Calculated properties

MoCu (space group Pm-3m)
functional: vdW-DF3-opt1
unit cell volume: 26.99 Å³
number of formula units Z: 1
volume per atom: 13.49 Å³